r2SCAN gives Cs$_{2}$VSe$_{3}$ [C2/m, monoclinic] a computed band gap of 0.91 eV. vdW-DF3-opt2 predicts that nevskite (bismuth monoselenide) (+4.5% shear strain between [11-20] and [0001]) has a computed band gap of 0.00 eV. r2SCAN+rVV10 predicts that YPdZn [Pnma, orthorhombic] has a computed band gap of 0.00 eV. r2SCAN predicts that MnPt4 [I4/m] has a computed band gap of 0.00 eV. HSE06 predicts that Ag3BeF5 [I4/mcm] has a computed band gap of 2.72 eV. HSE06 predicts that RbAmPo$_{2}$ [R$\bar{3}$m, rhombohedral] has a computed band gap of 0.00 eV. r2SCAN predicts that AgAuO2 [Pmna] has a computed band gap of 0.44 eV. DD-PBE0 gives BaSr$_{2}$CaO$_{4}$ [P4/mmm, tetragonal] a computed band gap of 4.80 eV. HSE06 predicts that chalcopyrite manganese germanium diarsenide has a computed band gap of 1.74 eV. r2SCAN+U predicts that KCeMgBr$_{6}$ [P$\bar{3}$1c, trigonal] has a computed band gap of 2.14 eV. HSE03+SOC gives AuSi$_{4}$P$_{2}$ [C2/m, monoclinic] a computed band gap of 0.00 eV. r2SCAN predicts that Ac$_{2}$Mn$_{2}$S$_{5}$ [C2/m, monoclinic] has a computed band gap of 1.25 eV.